First-principles data

- rhombohedral RbZn2NpBr8 (R-3): r²SCAN+rVV10 average volume per atom 32.0 Å³/atom